formula, space group, method, result
RbZr2(PO4)3, R-3c, DFT-r2SCAN, 50 K vibrational entropy 36 J/(mol K); 100 K vibrational entropy 104 J/(mol K); 200 K vibrational entropy 234 J/(mol K); 298 K vibrational entropy 342 J/(mol K); 600 K vibrational entropy 587 J/(mol K); 1000 K vibrational entropy 796 J/(mol K)
Ti8KO16, "P-1, no. 2", r2SCAN+U, hull distance 11 meV/atom; DOS at the Fermi level 0.12 per eV per atom; unenhanced Sommerfeld coefficient γ 7.2 mJ/(mol K²); volumetric mass density 3.65 g cm⁻³